First-principles data

We ran r2SCAN+rVV10 on rhombohedral Er(OH)Se (R-3m, rhombohedral) (remark: 4f moments left out) and found that its net magnetic moment is 0.00 μB/formula unit.

When monoclinic TiPoO4 (P2/c, monoclinic) is calculated with r2SCANh, the net magnetic moment is 0.00 μB/formula unit.

When rhombohedral LuHf3NiRh3Bi4 (R3m, rhombohedral) is calculated with r2SCAN+rVV10, the net magnetic moment is 0.00 μB/formula unit.

We ran r2SCAN on cubic Cs2KBiF6 (Fm-3m, cubic) and found that its net magnetic moment is 0.00 μB/formula unit.

When orthorhombic Tm2AlGe3 (Pnma, orthorhombic) is calculated with r2SCAN (remark: 4f moments left out), the net magnetic moment is 0.00 μB/formula unit.

We ran WC on rhombohedral Pd3Fe (R-3m, rhombohedral) and found that its net magnetic moment is 3.79 μB/formula unit.

We ran PBEsol on MnCu5 (P2/m) (remark: another spin order may be lower) and found that its net magnetic moment is 3.69 μB/formula unit.

We ran PBE on rhombohedral CsKSe (R-3m, rhombohedral) and found that its net magnetic moment is 0.00 μB/formula unit.

When Sc2TeO6 (P321) is calculated with HSE06+D3, the net magnetic moment is 0.00 μB/formula unit.

When K2Ca9Ni6Ru18P24 (C222) is calculated with r2SCAN (remark: the magnetic order is undecided), the net magnetic moment is 0.00 μB/formula unit.

We ran r2SCAN on SrAs2O6 (P-31m) and found that its net magnetic moment is 0.00 μB/formula unit.

When cubic Sc3CrN (Pm-3m, cubic) is calculated with MN15-L (remark: not the ground state), the net magnetic moment is 6.11 μB/formula unit.

When tetragonal YPd2Ge2 (I4/mmm, tetragonal) is calculated with r2SCAN, the net magnetic moment is 0.00 μB/formula unit.

When tetragonal Mn2IrCo2CuAl2 (P-4m2, tetragonal) is calculated with PBEsol (remark: another spin order may be lower), the net magnetic moment is 7.99 μB/formula unit.

We ran r2SCAN on tetragonal Nb2Mn2Ru2AlGa (P-4m2, tetragonal) (remark: another spin order may be lower) and found that its net magnetic moment is 1.98 μB/formula unit.

When Ge2TeI2 (R-3m) is calculated with HSE06+D3, the net magnetic moment is 0.00 μB/formula unit.